Calculated properties

r2SCAN+U predicts that URb2Cl5F (Cm, no. 8) has a mean Rb Bader volume of 30.1 Å^3, a mean U Bader volume of 18.6 Å^3, a mean Cl Bader volume of 35.6 Å^3 and a mean F Bader volume of 19.7 Å^3. r2SCAN gives AlGa4Rh (I4/mcm, no. 140) a modulus of rigidity of 31.9 GPa, an E of 86.7 GPa, a negative ratio of transverse to axial strain of 0.36, a density ρ of 6.87 g cm⁻³, an inverse volume compressibility of 99.0 GPa and a Ranganathan–Ostoja-Starzewski anisotropy index of 2.2. Stillinger-Weber (force field) gives Cd3SSe2 (Imm2, no. 44) a V/N of 26.7 A^3/atom. r2SCAN predicts that Al2Hg3Se6 (R3, no. 146) has a compression modulus of 36 GPa. PBEsol gives CdRb2Cl2Br2 (I4/mmm, no. 139) a computed direct gap E_g,dir of 3.035 eV. PBEsol gives HfZnN2 (R-3m, no. 166) a V/N of 13.6 A^3/atom. r2SCAN+SOC gives Ruddlesden–Popper SnCs2I2Cl2 (I4/mmm, no. 139) an intrinsic a-axis conductivity per unit relaxation time (σ_a/τ) at T = 900 K of 0.0011 ×10¹⁸ per Ω m s and an intrinsic electrical conductivity in the c direction divided by the relaxation time at 900 K of 1.1e-06 ×10¹⁸ per Ω m s. r2SCAN+SOC gives Hf2Pd2InBi (I-42d) (remark: The undoped crystal's own electrons and holes change the coefficient by 10 μV/K or more up to 10¹⁹ per cm³ at 600 K and up to 10²⁰ at 900 K, and the second set's often at heavier doping and lower temperature too. Those values, of which some even have their sign reversed, hang on the gap, and on giving electrons and holes the same relaxation time. HSE06 gives these bands a gap of 0.46 eV) a Seebeck coefficient S_a of the undoped material at room temperature of -147 μV K⁻¹, a Seebeck coefficient S_a of the undoped material at 600 K of -54 μV K⁻¹, a Seebeck coefficient S_a of the undoped material at 900 K of -42 μV K⁻¹, an intrinsic Seebeck coefficient along the c axis at room temperature of -36 μV K⁻¹, an intrinsic Seebeck coefficient along the c axis at 600 K of -44 μV K⁻¹ and an intrinsic Seebeck coefficient along the c axis at 900 K of -30 μV K⁻¹. r2SCAN predicts that Al4Au4Sr3 (Immm, no. 71) has a ρλ product along the least favorable axis of 23.5 ×10⁻¹⁶ Ω m². r2SCAN+rVV10 predicts that C20H26CoF8N4O10 (P-1, no. 2) has a per-atom electron population of the occupied C(2p) states of 2.3, a centre of gravity of the occupied C 2p states with respect to the top of the valence band of -6.74 eV, a per-atom electron population of the occupied O(2p) states of 4.8, a centre of gravity of the occupied O 2p states with respect to the top of the valence band of -4.81 eV, a per-atom electron population of the occupied F(2p) states of 5.1 and a centre of gravity of the occupied F 2p states with respect to the top of the valence band of -7.17 eV. r2SCAN gives Cr3W3B4 (Amm2, no. 38) a mean Bader effective charge Q_B of W of 0.74 e, a mean Bader effective charge Q_B of Cr of 0.68 e and a mean Bader effective charge Q_B of B of -1.07 e. HSE06 predicts that O vacancy in Pb5Ti5O14 (P1) (site 1a at 0.8 0.89 0.59) has an ε(+4/+2) − E_v of 0.50 eV and an E_c − ε(+4/+2) of 0.88 eV.